According to r2SCAN+rVV10, Ba2PtSb2 (space group C2/m) has an imaginary part of the interband dielectric function at 3 eV of 7.2 and an imaginary part of the interband dielectric function at 5 eV of 6.8.
According to DFT-r2SCAN, Cu8As2P (space group Immm) has an imaginary part of the interband dielectric function at 3 eV of 12 and an imaginary part of the interband dielectric function at 5 eV of 7.8.
According to DFT-r2SCAN, Ca4Pd3Ge (space group Pmm2) has an imaginary part of the interband dielectric function at 3 eV of 7.5 and an imaginary part of the interband dielectric function at 5 eV of 4.4.
According to r2SCAN+rVV10, La4SnAsS2 (space group P2/m) has an imaginary part of the interband dielectric function at 0.5 eV of 6.8, an imaginary part of the interband dielectric function at 0.75 eV of 6.2, an imaginary part of the interband dielectric function at 1 eV of 8.7, an imaginary part of the interband dielectric function at 1.25 eV of 9.3, an imaginary part of the interband dielectric function at 1.5 eV of 8.9 and an imaginary part of the interband dielectric function at 2 eV of 7.5.
According to r2SCAN+rVV10, La3BiTe2 (space group P-3m1) has an imaginary part of the interband dielectric function at 0.5 eV of 14, an imaginary part of the interband dielectric function at 0.75 eV of 3.6, an imaginary part of the interband dielectric function at 1 eV of 1.8, an imaginary part of the interband dielectric function at 1.25 eV of 1.8, an imaginary part of the interband dielectric function at 1.5 eV of 2.5 and an imaginary part of the interband dielectric function at 2 eV of 6.2.
According to DFT-r2SCAN, Ba2PdGa3Al4 (space group P-4m2) has an imaginary part of the interband dielectric function at 3 eV of 17 and an imaginary part of the interband dielectric function at 5 eV of 6.1.
At the r2SCAN+rVV10 level, SrCaNiZn (space group R3m) shows an imaginary part of the interband dielectric function at 0.5 eV of 74, an imaginary part of the interband dielectric function at 0.75 eV of 31, an imaginary part of the interband dielectric function at 1 eV of 15, an imaginary part of the interband dielectric function at 1.25 eV of 17, an imaginary part of the interband dielectric function at 1.5 eV of 14 and an imaginary part of the interband dielectric function at 2 eV of 10.
According to DFT-r2SCAN, PrNi2B2C (space group I4/mmm) has an imaginary part of the interband dielectric function at 0.5 eV of 12, an imaginary part of the interband dielectric function at 0.75 eV of 8.0, an imaginary part of the interband dielectric function at 1 eV of 10, an imaginary part of the interband dielectric function at 1.25 eV of 12, an imaginary part of the interband dielectric function at 1.5 eV of 15 and an imaginary part of the interband dielectric function at 2 eV of 18.
According to DFT-r2SCAN, Rh2In2Ga (space group Immm) has an imaginary part of the interband dielectric function at 3 eV of 9.8 and an imaginary part of the interband dielectric function at 5 eV of 12.
At the DFT-r2SCAN level, Ta4C2PS (space group P-6m2) shows an imaginary part of the interband dielectric function at 0.5 eV of 38, an imaginary part of the interband dielectric function at 0.75 eV of 44, an imaginary part of the interband dielectric function at 1 eV of 64, an imaginary part of the interband dielectric function at 1.25 eV of 46, an imaginary part of the interband dielectric function at 1.5 eV of 31 and an imaginary part of the interband dielectric function at 2 eV of 14.
According to DFT-r2SCAN, La2CuZnO6 (space group R-3) has an imaginary part of the interband dielectric function at 3 eV of 2.2 and an imaginary part of the interband dielectric function at 5 eV of 0.80.
At the DFT-r2SCAN level, RhPtSn (space group P63/mmc) shows an imaginary part of the interband dielectric function at 0.5 eV of 42, an imaginary part of the interband dielectric function at 0.75 eV of 36, an imaginary part of the interband dielectric function at 1 eV of 51, an imaginary part of the interband dielectric function at 1.25 eV of 31, an imaginary part of the interband dielectric function at 1.5 eV of 20 and an imaginary part of the interband dielectric function at 2 eV of 14.
At the DFT-r2SCAN level, LaCo2GeB (space group I4mm) shows an imaginary part of the interband dielectric function at 0.5 eV of 48, an imaginary part of the interband dielectric function at 0.75 eV of 38, an imaginary part of the interband dielectric function at 1 eV of 28, an imaginary part of the interband dielectric function at 1.25 eV of 19, an imaginary part of the interband dielectric function at 1.5 eV of 20 and an imaginary part of the interband dielectric function at 2 eV of 16.
At the DFT-r2SCAN level, CoRuGa2 (space group P4/mmm) shows an imaginary part of the interband dielectric function at 0.5 eV of 44, an imaginary part of the interband dielectric function at 0.75 eV of 33, an imaginary part of the interband dielectric function at 1 eV of 25, an imaginary part of the interband dielectric function at 1.25 eV of 25, an imaginary part of the interband dielectric function at 1.5 eV of 19 and an imaginary part of the interband dielectric function at 2 eV of 15.
According to DFT-r2SCAN, LaYRh4Sn2 (space group P-6m2) has an imaginary part of the interband dielectric function at 3 eV of 10 and an imaginary part of the interband dielectric function at 5 eV of 7.9.
At the r2SCAN+rVV10 level, Ta2PdSe2S4 (space group C2/m) shows an imaginary part of the interband dielectric function at 0.5 eV of 8.4, an imaginary part of the interband dielectric function at 0.75 eV of 5.7, an imaginary part of the interband dielectric function at 1 eV of 12, an imaginary part of the interband dielectric function at 1.25 eV of 4.1, an imaginary part of the interband dielectric function at 1.5 eV of 3.8 and an imaginary part of the interband dielectric function at 2 eV of 6.6.
At the DFT-r2SCAN level, MgGa4Al3 (space group Pmma) shows an imaginary part of the interband dielectric function at 0.5 eV of 285, an imaginary part of the interband dielectric function at 0.75 eV of 150, an imaginary part of the interband dielectric function at 1 eV of 98, an imaginary part of the interband dielectric function at 1.25 eV of 63, an imaginary part of the interband dielectric function at 1.5 eV of 41 and an imaginary part of the interband dielectric function at 2 eV of 19.
At the DFT-r2SCAN level, MgRuAl4 (space group Pmma) shows an imaginary part of the interband dielectric function at 3 eV of 25 and an imaginary part of the interband dielectric function at 5 eV of 8.0.
At the DFT-r2SCAN level, La2In3Sn3 (space group Pmmm) shows an imaginary part of the interband dielectric function at 3 eV of 11 and an imaginary part of the interband dielectric function at 5 eV of 7.1.
According to DFT-r2SCAN, BaMg5Si3 (space group Cmcm) has an imaginary part of the interband dielectric function at 3 eV of 25 and an imaginary part of the interband dielectric function at 5 eV of 5.1.
According to DFT-r2SCAN, PdCu3Zn4 (space group I4/mmm) has an imaginary part of the interband dielectric function at 3 eV of 8.7 and an imaginary part of the interband dielectric function at 5 eV of 6.2.
According to r2SCAN+rVV10, BaCu2Sb3 (space group I4/mmm) has an imaginary part of the interband dielectric function at 3 eV of 9.5 and an imaginary part of the interband dielectric function at 5 eV of 8.2.
At the DFT-r2SCAN level, Y2MgAg4Al3 (space group P-4m2) shows an imaginary part of the interband dielectric function at 0.5 eV of 70, an imaginary part of the interband dielectric function at 0.75 eV of 35, an imaginary part of the interband dielectric function at 1 eV of 27, an imaginary part of the interband dielectric function at 1.25 eV of 17, an imaginary part of the interband dielectric function at 1.5 eV of 11 and an imaginary part of the interband dielectric function at 2 eV of 6.3.
At the DFT-r2SCAN level, Ni6Ga2N (space group P4/mmm) shows an imaginary part of the interband dielectric function at 3 eV of 10 and an imaginary part of the interband dielectric function at 5 eV of 11.